Calculated properties

1. Ta4Nb5Au [P4/mmm, No. 123]: r²SCAN interband imaginary permittivity ε″ at 0.5 eV 126, interband imaginary permittivity ε″ at 0.75 eV 68, interband imaginary permittivity ε″ at 1 eV 41, interband imaginary permittivity ε″ at 1.25 eV 34, interband imaginary permittivity ε″ at 1.5 eV 22, interband imaginary permittivity ε″ at 2 eV 18
2. Ta2P5 [Pnma, No. 62]: r²SCAN interband imaginary permittivity ε″ at 3 eV 16, interband imaginary permittivity ε″ at 5 eV 19
3. B2 LuAu [Pm-3m]: r²SCAN interband imaginary permittivity ε″ at 3 eV 6.7, interband imaginary permittivity ε″ at 5 eV 6.1
4. YIrZn [P-62m, No. 189]: r²SCAN interband imaginary permittivity ε″ at 3 eV 15, interband imaginary permittivity ε″ at 5 eV 6.6
5. Hf2MnIr [Fm-3m, No. 225]: r²SCAN interband imaginary permittivity ε″ at 0.5 eV 33, interband imaginary permittivity ε″ at 0.75 eV 22, interband imaginary permittivity ε″ at 1 eV 21, interband imaginary permittivity ε″ at 1.25 eV 23, interband imaginary permittivity ε″ at 1.5 eV 25, interband imaginary permittivity ε″ at 2 eV 20
6. Sr2AgIn [Fm-3m, No. 225]: r²SCAN interband imaginary permittivity ε″ at 3 eV 6.4, interband imaginary permittivity ε″ at 5 eV 5.2
7. Ba2Au6GeSi [C2/m, No. 12]: r²SCAN interband imaginary permittivity ε″ at 3 eV 8.3, interband imaginary permittivity ε″ at 5 eV 4.8
8. Nb2V3Al [P6_3/mmc, No. 194]: r²SCAN interband imaginary permittivity ε″ at 3 eV 19, interband imaginary permittivity ε″ at 5 eV 13
9. MgPd3Au2 [Cmmm, No. 65]: r²SCAN interband imaginary permittivity ε″ at 3 eV 12, interband imaginary permittivity ε″ at 5 eV 5.3
10. Ba3Zn2Bi2Sb2 [C2/m, No. 12]: r2SCAN+rVV10 interband imaginary permittivity ε″ at 0.5 eV 1.6, interband imaginary permittivity ε″ at 0.75 eV 2.6, interband imaginary permittivity ε″ at 1 eV 3.6, interband imaginary permittivity ε″ at 1.25 eV 3.1, interband imaginary permittivity ε″ at 1.5 eV 4.6, interband imaginary permittivity ε″ at 2 eV 13
11. MnFeAl [I4mm]: r²SCAN interband imaginary permittivity ε″ at 0.5 eV 26, interband imaginary permittivity ε″ at 0.75 eV 28, interband imaginary permittivity ε″ at 1 eV 22, interband imaginary permittivity ε″ at 1.25 eV 16, interband imaginary permittivity ε″ at 1.5 eV 15, interband imaginary permittivity ε″ at 2 eV 16
12. TbCoSi3 [I4mm, No. 107]: r²SCAN interband imaginary permittivity ε″ at 0.5 eV 39, interband imaginary permittivity ε″ at 0.75 eV 33, interband imaginary permittivity ε″ at 1 eV 23, interband imaginary permittivity ε″ at 1.25 eV 26, interband imaginary permittivity ε″ at 1.5 eV 34, interband imaginary permittivity ε″ at 2 eV 26
13. Zr2PdPtCu2Al2 [P-4m2, No. 115]: r²SCAN interband imaginary permittivity ε″ at 0.5 eV 2.6, interband imaginary permittivity ε″ at 0.75 eV 12, interband imaginary permittivity ε″ at 1 eV 43, interband imaginary permittivity ε″ at 1.25 eV 34, interband imaginary permittivity ε″ at 1.5 eV 27, interband imaginary permittivity ε″ at 2 eV 13
14. Cu10GaAl6 [P-31m, No. 162]: r²SCAN interband imaginary permittivity ε″ at 0.5 eV 94, interband imaginary permittivity ε″ at 0.75 eV 35, interband imaginary permittivity ε″ at 1 eV 20, interband imaginary permittivity ε″ at 1.25 eV 27, interband imaginary permittivity ε″ at 1.5 eV 27, interband imaginary permittivity ε″ at 2 eV 23
15. Pd3Au [Imm2, No. 44]: r²SCAN interband imaginary permittivity ε″ at 3 eV 10, interband imaginary permittivity ε″ at 5 eV 5.2
16. BaCdBi2 [I4/mmm, No. 139]: r2SCAN+rVV10 interband imaginary permittivity ε″ at 3 eV 15, interband imaginary permittivity ε″ at 5 eV 6.6
17. ScCoBN [P4/nmm, No. 129]: r²SCAN interband imaginary permittivity ε″ at 3 eV 11, interband imaginary permittivity ε″ at 5 eV 9.2
18. La2Pt4Zn3Sn [P-4m2, No. 115]: r²SCAN interband imaginary permittivity ε″ at 3 eV 11, interband imaginary permittivity ε″ at 5 eV 6.8
19. BaAu6Si [R-3m]: r²SCAN interband imaginary permittivity ε″ at 0.5 eV 28, interband imaginary permittivity ε″ at 0.75 eV 29, interband imaginary permittivity ε″ at 1 eV 21, interband imaginary permittivity ε″ at 1.25 eV 22, interband imaginary permittivity ε″ at 1.5 eV 18, interband imaginary permittivity ε″ at 2 eV 24
20. Cu7Au3Al4 [C2/m, No. 12]: r²SCAN interband imaginary permittivity ε″ at 0.5 eV 82, interband imaginary permittivity ε″ at 0.75 eV 36, interband imaginary permittivity ε″ at 1 eV 19, interband imaginary permittivity ε″ at 1.25 eV 13, interband imaginary permittivity ε″ at 1.5 eV 8.8, interband imaginary permittivity ε″ at 2 eV 9.0
21. CeMoN3 [Pnma, No. 62]: r²SCAN interband imaginary permittivity ε″ at 3 eV 12, interband imaginary permittivity ε″ at 5 eV 5.5
22. Cu4ZnGe [Cmcm, No. 63]: r²SCAN interband imaginary permittivity ε″ at 3 eV 7.2, interband imaginary permittivity ε″ at 5 eV 6.6
23. Th2Ag [I4/mcm, No. 140]: r²SCAN interband imaginary permittivity ε″ at 3 eV 7.4, interband imaginary permittivity ε″ at 5 eV 5.5
24. SrZrPd2Sb2 [P-3m1, No. 164]: r²SCAN interband imaginary permittivity ε″ at 0.5 eV 19, interband imaginary permittivity ε″ at 0.75 eV 11, interband imaginary permittivity ε″ at 1 eV 4.9, interband imaginary permittivity ε″ at 1.25 eV 5.2, interband imaginary permittivity ε″ at 1.5 eV 11, interband imaginary permittivity ε″ at 2 eV 18